First-principles data

BaMnPr2S5 (space group #140) was studied in r2SCAN and PBEsol+U, where its ε(0) equals 22.
Within r2SCAN meta-GGA, ErO8P2Rb3 (space group #164) (remark: has imaginary modes) is found to have an ε(0) of 11.
Experimentally, CaMgSi2O6 (C2/c) has a static permittivity of 7.16 (diopside). diopside (calcium magnesium disilicate) was studied in PBE0, where its ε(0) equals 8.
Within DFT (PBEsol), GeN4O2Si3 (space group #1) is found to have an ε(0) of 7.
Within r2SCAN meta-GGA, CrK3MnO8 (space group #160) is found to have an ε(0) of 8.
Within r2SCAN meta-GGA, K2Na2MgZn3P4 (space group Fmm2) is found to have an ε(0) of 14.
YScO4 (space group Cm) (-1% biaxial strain in the (010) plane) was studied in r2SCAN meta-GGA, where its ε(0) equals 13.
SrTiBr6 (space group R-3m) was studied in DFT (PBEsol), where its ε(0) equals 6.
C2O2RbS4Sc (space group #2) was studied in r2SCAN meta-GGA, where its ε(0) equals 10.
CuEr3S7Sn (space group #173) was studied in r2SCAN meta-GGA, where its ε(0) equals 16.
Within DFT (PBEsol), Li2NaS4Ta (space group #111) is found to have an ε(0) of 4.
rokühnite (FeCl2·2H2O) was studied in r2SCAN+U+rVV10 and HSE06 (remark: has imaginary modes), where its ε(0) equals 7.
Within r2SCAN meta-GGA, Cs6OS2 (space group #164) is found to have an ε(0) of 21.
MgZnF4 (space group Pnc2) was studied in r2SCAN meta-GGA, where its ε(0) equals 7.
HgNaS4Sb (space group #82) was studied in DFT (PBEsol), where its ε(0) equals 12.
Within r2SCAN meta-GGA, GeHf5N8 (space group #166) (remark: doubtful) is found to have an ε(0) of 56.
GeO6Pb3 (space group #148) (constrained to the Pb3SnO6 lattice) was studied in r2SCAN meta-GGA (remark: doubtful), where its ε(0) equals 78.
Ag2Ba2S2Se (space group #12) was studied in DFT (PBEsol) (remark: doubtful), where its ε(0) equals 13.
Within r2SCAN+U+rVV10 and HSE06, C4H8MnN2O6 (space group #15) is found to have an ε(0) of 5.
BiSbTe3 (space group #10) was studied in r2SCAN and r2SCAN+rVV10, where its ε(0) equals 107.
Within r2SCAN and HSE06, EuKNaNbO5 (space group #129) is found to have an ε(0) of 13.
Within r2SCAN meta-GGA, Hf3N2O3 (space group #8) is found to have an ε(0) of 16.
Within DFT (PBEsol), BeCdZn2Se4 (space group R3m) (remark: doubtful) is found to have an ε(0) of 10.
Al4BSb5 (space group #82) was studied in DFT (PBEsol), where its ε(0) equals 14.